Computed values

## Na2CeN2 (space group P-3m1, trigonal)
r2SCAN+rVV10 results
cell volume (Z = 1): 74.45 Å³

## InGaP2 (space group P3m1)
GFN1-xTB (tight binding) results
cell volume (12 atoms): 289.5 Å³

## MoSbF6 (space group R-3, rhombohedral)
TM results
cell volume (hexagonal axes): 351.2 Å³
number of formula units Z: 3
volume per atom: 14.64 Å³

## V2Rh3Sn2As (space group Pbam, orthorhombic)
GGA-PBE results
cell volume: 255.7 Å³
number of atoms in the cell: 16

## GeBi2S2Te2 (space group I-4m2, tetragonal)
MACE-MPA-0 (machine-learned potential) results
cell volume: 421.9 Å³
number of formula units Z: 2
volume per atom: 30.14 Å³

## HfTiSnS6 (space group P1, triclinic)
rev-vdW-DF2 results
cell volume (9 atoms): 196.2 Å³

## PbS2O8 (space group C2/m, monoclinic)
LDA results
cell volume: 281.6 Å³
number of atoms in the cell: 22

## CsK2InCl4 (space group P2/m, monoclinic)
HSE results
cell volume: 281.8 Å³
number of atoms in the cell: 8

## TaIrCu3Ni (space group R3m)
MS-PBEl results
cell volume (hexagonal axes): 221.0 Å³
number of atoms in the cell: 18

## AgMgF5 (space group Imma)
r²SCAN results
cell volume (28 atoms): 440.7 Å³

## Hf3Te2 (space group I4/mmm)
SCAN+rVV10 results
cell volume (10 atoms): 245.8 Å³

## BaSr2AlO (space group P4/mmm)
LDA results
cell volume: 135.3 Å³
number of formula units Z: 1